[r²SCAN] Sr2GeN2 (P42/mbc): ratio of bulk to shear moduli (K/G) = 1.72, speed of longitudinal sound waves = 4.99 km/s, S-wave velocity VS = 2.85 km/s, average speed of sound = 3.17 km/s, characteristic Debye temperature Θ = 356 K, minimum phonon thermal conductivity = 0.85 W/(m K)
[r2SCAN+rVV10] hexagonal K₆HgS₄ (P6₃mc): ratio of bulk to shear moduli (K/G) = 2.37, speed of longitudinal sound waves = 3.69 km/s, S-wave velocity VS = 1.92 km/s, average speed of sound = 2.15 km/s, characteristic Debye temperature Θ = 207 K, minimum phonon thermal conductivity = 0.44 W/(m K)
[r²SCAN] rhombohedral CaCeN₂ (R3̄m): ratio of bulk to shear moduli (K/G) = 1.83, speed of longitudinal sound waves = 6.44 km/s, S-wave velocity VS = 3.62 km/s, average speed of sound = 4.03 km/s, characteristic Debye temperature Θ = 479 K, minimum phonon thermal conductivity = 1.2 W/(m K)
[r²SCAN] Hf3Al5 (Pmmm) (remark: metallic, and in good metals electrons carry most of the heat): ratio of bulk to shear moduli (K/G) = 1.40, speed of longitudinal sound waves = 5.33 km/s, S-wave velocity VS = 3.23 km/s, average speed of sound = 3.57 km/s, characteristic Debye temperature Θ = 406 K, minimum phonon thermal conductivity = 0.96 W/(m K)
[r²SCAN] tetragonal CrFe₂Ir₉ (P4/mmm) (remark: metallic, and in good metals electrons carry most of the heat): ratio of bulk to shear moduli (K/G) = 1.71, speed of longitudinal sound waves = 5.35 km/s, S-wave velocity VS = 3.07 km/s, average speed of sound = 3.41 km/s, characteristic Debye temperature Θ = 423 K, minimum phonon thermal conductivity = 1.1 W/(m K)
[r²SCAN] LiSi2B (P42/nmc): ratio of bulk to shear moduli (K/G) = 1.17, speed of longitudinal sound waves = 9.85 km/s, S-wave velocity VS = 6.23 km/s, average speed of sound = 6.85 km/s, characteristic Debye temperature Θ = 871 K, minimum phonon thermal conductivity = 2.3 W/(m K)
[r²SCAN] Y8AgGe5 (I-4) (remark: metallic, and in good metals electrons carry most of the heat): ratio of bulk to shear moduli (K/G) = 2.19, speed of longitudinal sound waves = 4.46 km/s, S-wave velocity VS = 2.37 km/s, average speed of sound = 2.65 km/s, characteristic Debye temperature Θ = 270 K, minimum phonon thermal conductivity = 0.60 W/(m K)
[r²SCAN] monoclinic Ba₂Zn₃Ga (Cm) (remark: metallic, and in good metals electrons carry most of the heat): ratio of bulk to shear moduli (K/G) = 1.96, speed of longitudinal sound waves = 3.07 km/s, S-wave velocity VS = 1.69 km/s, average speed of sound = 1.89 km/s, characteristic Debye temperature Θ = 185 K, minimum phonon thermal conductivity = 0.39 W/(m K)
[r²SCAN] tetragonal YAg₈Al₄ (I4/mmm) (remark: metallic, and in good metals electrons carry most of the heat): ratio of bulk to shear moduli (K/G) = 2.74, speed of longitudinal sound waves = 4.42 km/s, S-wave velocity VS = 2.19 km/s, average speed of sound = 2.46 km/s, characteristic Debye temperature Θ = 281 K, minimum phonon thermal conductivity = 0.72 W/(m K)
[r²SCAN] CaMgCu10 (Pmmm) (remark: metallic, and in good metals electrons carry most of the heat): ratio of bulk to shear moduli (K/G) = 2.33, speed of longitudinal sound waves = 5.05 km/s, S-wave velocity VS = 2.64 km/s, average speed of sound = 2.95 km/s, characteristic Debye temperature Θ = 363 K, minimum phonon thermal conductivity = 0.98 W/(m K)
[r²SCAN] orthorhombic BaAuSF (Cmme): ratio of bulk to shear moduli (K/G) = 2.66, speed of longitudinal sound waves = 3.32 km/s, S-wave velocity VS = 1.66 km/s, average speed of sound = 1.87 km/s, characteristic Debye temperature Θ = 197 K, minimum phonon thermal conductivity = 0.47 W/(m K)
[r²SCAN] chalcopyrite MgGeP₂: ratio of bulk to shear moduli (K/G) = 2.04, speed of longitudinal sound waves = 6.29 km/s, S-wave velocity VS = 3.42 km/s, average speed of sound = 3.82 km/s, characteristic Debye temperature Θ = 406 K, minimum phonon thermal conductivity = 0.93 W/(m K)